Computed values

formula & symmetry & system & theory & remark & result \\
\hline
GeTe₂ & No. 122 & - & r²SCAN+rVV10 & - & B_0 16 GPa \\
Sr₃Zn₂In₂ & No. 12 & - & r2SCAN meta-GGA & - & B_0 32 GPa \\
Mg2PdAg5 & Pbam & - & r2SCAN meta-GGA & - & palladium 4d density of states at the Fermi energy per eV per palladium atom 0.19; silver 4d density of states at the Fermi energy per eV per silver atom 0.049 \\
orthorhombic Ba₂In₂O₅ & - & Sn_In defect, Wyckoff site 4a, x = 0, y = 0, z = 0.5 & DD-RSH-CAM & further charges may be stable & (+/0) donor level above the valence band 3.25 eV; (+/0) donor level below the conduction band 0.02 eV \\
tetragonal AlGaAs₂(100) [zincblende (110)]/trigonal BaMg₂Bi₂(10-11) junction & - & - & r²SCAN+rVV10 & - & W_sep 0.605 J m-2; shortest interatomic distance across the interface 2.58 Å; interface dipole Δ 1.11 eV \\
Y₃Si₅ & No. 43 & - & r2SCAN meta-GGA & - & Si–Si nearest-neighbor distance 2.37 Å; nearest-neighbour bond length d(Y–Si) 2.93 Å \\
Cs4B9S9 & P-1 & (1-10) surface, ending in S over Cs & r2SCAN meta-GGA & - & filled surface-state level above E_v 0.30 eV; isotropic part of the surface stress tensor (positive for tension) 0.2 N/m \\
Ni₄Ge₃Si & No. 11 & - & GGA-PBEsol & - & λ_e-ph 0.21; relative contribution of the three lowest phonon branches to λ 14 %; SC transition temperature (Tc) 0.00 K; superconducting Tc from anisotropic theory 0.00 K; renormalized Sommerfeld coefficient γ_0(1 + λ_ep) 6.3 mJ/(K² mol of formula units); spin-summed density of states at the Fermi energy 0.27 per eV per atom \\
ZrPdPt4 & C2/m & - & r2SCAN meta-GGA & - & mean imaginary dielectric constant ε₂ due to interband transitions at wavelengths of 800 to 2500 nm 56 \\
ABW-type RbAlSiO₄ & - & V_Rb defect & r²SCAN with HSE06 band edges & further charges may be stable & zero-phonon line energy E_ZPL for capture of an electron by the defect with charge 0 4.73 eV; Franck–Condon relaxation energy on electron trapping by the 0 charge state 1.38 eV; average vibrational quantum for electron capture by a centre of charge 0 81 meV; Huang–Rhys factor (lower bound) for electron capture in the 0 charge state 17.2; classical barrier height E_b for radiationless electron capture at defect charge 0 2.02 eV; PL band maximum ħω_max for radiative capture of a CBM electron in charge state 0 3.35 eV \\
Ag₂HgSnTe₂Se₂ & No. 5 & - & r²SCAN+rVV10 & - & formation enthalpy -0.20 eV per atom \\
Sr2RuTaO6 & C2/m & - & r2SCAN meta-GGA & - & nearest-neighbour bond length d(Ta–O) 1.98 Å; nearest-neighbour bond length d(Ru–O) 2.02 Å; nearest-neighbour bond length d(Sr–O) 2.58 Å \\
AgNbS3 & Cmcm & - & r²SCAN with spin–orbit coupling & The undoped crystal's own electrons and holes change the coefficient by 10 μV/K or more up to 10¹⁹ per cm³ at 300 K, up to 10²⁰ at 600 K and up to 10²⁰ at 900 K, and the second set's often at heavier doping and lower temperature too. Those values hang on the overlap, and on giving electrons and holes the same relaxation time. r2SCAN can close a real gap. HSE06 gives these bands a gap of 0.29 eV & undoped Seebeck coefficient at room temperature in the density-of-states scattering model 24 μV/K; undoped Seebeck coefficient at 600 K in the density-of-states scattering model 31 μV/K; undoped Seebeck coefficient at 900 K in the density-of-states scattering model 33 μV/K \\
Ba₇Ga₄Ge₉ & No. 42 & - & r2SCAN meta-GGA & - & nearest-neighbour bond length d(Ga–Ge) 2.45 Å; nearest-neighbour bond length d(Ba–Ge) 3.35 Å \\
L12-ordered Mn₃Ir & - & - & PBE0 & - & magnetic moment per atom 1.03 μB per atom \\
GaSiAsS & P3m1 & - & r²SCAN and r²SCAN+rVV10 & - & highest polar longitudinal optical phonon frequency 459 cm⁻¹ \\
ordered Hf₂.₅Zr₂.₅Ga₃ & No. 38 & - & r2SCAN meta-GGA & - & N(E_F) with SOC 0.72 per eV per atom \\
Hf₂Ti₃Ir & No. 194 & - & r2SCAN meta-GGA & - & (V_xx − V_yy)/V_zz at the Hf site 0.00; principal EFG component V_zz at the Ti site -0.40 ×10²¹ V/m²; (V_xx − V_yy)/V_zz at the Ti site 0.30 \\
Ta2MoN3 & R32 & - & PET-MAD-S 1.6 (machine-learned potential) & - & arithmetic mean of the Voigt and Reuss shear moduli 166.3 GPa; Young's modulus (Voigt–Reuss–Hill average) 411.2 GPa; highest Gamma-point phonon wavenumber of the calculated cell 527.2 cm⁻¹; enthalpy of mixing ΔH_mix from the P-6m2 end members MoN and TaN -7.551 meV per atom; Hill-averaged Poisson ratio 0.236; v_L (polycrystal) 6.050 km/s \\
MgCr₂Pd₈ & No. 12 & - & r2SCAN meta-GGA & - & chromium 3d density of states at the Fermi energy per eV per chromium atom 1.25; palladium 4d density of states at the Fermi energy per eV per palladium atom 0.62 \\
MnNbO₄ & No. 12 & - & r²SCAN+U & - & avg. on-site spring constant k of Mn 294 N/m; avg. on-site spring constant k of Nb 569 N/m; avg. on-site spring constant k of O 225 N/m \\
Rb₅IO₆ & No. 12 & - & r2SCAN meta-GGA & - & nearest-neighbour bond length d(I–O) 1.91 Å; nearest-neighbour bond length d(Rb–O) 2.76 Å \\
YZnInTe3 & Cmcm & - & r²SCAN+rVV10 & - & 4d-projected electron count per Y site in the occupied bands 1.9; 3d-projected electron count per Zn site in the occupied bands 10; Zn 3d-band center vs. VBM (occupied states) -7.45 eV; 5s-projected electron count per In site in the occupied bands 1.9; In 5s-band center vs. VBM (occupied states) -3.52 eV; 5p-projected electron count per In site in the occupied bands 1.1 \\
FeNiGa2 & P4/mmm & - & r2SCAN meta-GGA & - & formation enthalpy -0.13 eV per atom \\